formula	symmetry	case	theory	remark	specific surface energy [J m⁻²]
In3Zr2Sc (100) surface	Cmmm	t_film = 13.2 Å	r2SCAN-L	doubtful: it includes the strain energy of another functional's geometry	1.15
VTi2Si6 (001) surface	C222	t_film = 6.5 Å	HSE	doubtful: it includes the strain energy of another functional's geometry	2.14
Mn7F16 (11-20) surface	R-3	-	r2SCAN+U	may be polar	0.56
polonium dioxide (PoO2)	Pa-3	(110) surface plane	r²SCAN	-	0.45
ZrNi2Sn	P63/mmc	(10-10) surface, 11.0 Å film	r²SCAN	-	2.23
Y3Si	Pnma	(010) surface	r²SCAN	-	1.17
Cr3Cu2GeS8 (10-11) surface	R-3m	outermost layer a half-occupied layer of Cr, subsurface Cu	r²SCAN	-	0.91
Ag3SbSe4 (110) surface	I-42m	-	r2SCAN+rVV10	-	0.40
CaAgAu2Ga2	P-3m1	(0001) surface, ending in half a plane of Ag over AuGa	r²SCAN	-	0.88
GaHf2C (10-11) surface	P6_3/mmc	-	r²SCAN	-	2.19
Al7Cu2Ca3 (0001) surface	R-3m	outermost layer a half-occupied layer of Al, subsurface Ca	r²SCAN	-	1.02
V4CuS8 (100) surface	F-43m	-	r²SCAN	-	0.35
TaNi2Si (20-23) surface	P6_3/mmc	spin-paired calculation	GGA-PBEsol	-	2.82
1T-niobium diselenide (0001) surface	-	-	r2SCAN+rVV10	-	0.21
PZT 50/50 (Pb2ZrTiO6)	I4mm	(211) surface plane	r²SCAN	perhaps lowered by a distortion	0.96
Cr8O21 (011) surface	P-1	-	r²SCAN	-	0.35
PdMg4Sr (100) surface	Pmma	outermost layer a half-occupied layer of Mg, subsurface Mg and SrMgPd	r²SCAN	-	0.81
Ca4SrSe5 (101) surface	C2/m	outermost layer Ca4SrSe5, subsurface Ca4SrSe5	r2SCAN+rVV10	-	0.55
BiAlCdTe (01-15) surface	R3m	-	r²SCAN	may be polar	0.46
L12 MnNi3	Pm-3m	(311) surface, 4.2 Å film	r²SCAN	-	2.49
Ga4As3P (110) surface	P-43m	-	r²SCAN	-	0.76
Ta6Fe2Ba3O21 (10-1) surface	C2/c	-	r2SCAN+U	-	1.03
CoFe2Mn3 (010) surface	Cmm2	t_film = 3.9 Å	MACE-MPA-0 (machine-learned potential)	-	2.21
Sr2Si5N8 (010) surface	Cc	-	r2SCAN+rVV10	-	1.96